First-principles data

Calculations on an O(P) center in monoclinic GeP (site 4i at 0.34 0 0.32) with r2SCAN+rVV10 with HSE06 band edges (remark: further charges may be stable) yield an E_ZPL (electron capture, initial charge +1) of 0.81 eV, a Franck–Condon shift for electron capture at charge +1 of 0.09 eV, an Eem (radiative e⁻ capture, initial charge +1) of 0.72 eV and a photoluminescence linewidth at 300 K for recombination of a conduction-band electron with the defect in charge state +1 of 0.16 eV.